Task: estimate the r2SCAN with spin–orbit coupling result for Co2Ir (Pnma, no. 62).
Answer: magnetic anisotropy field 1.3 T, magnetic hardness parameter 0.65, bound on the energy product 456 kJ/m³ and spin magnetisation 1.51 T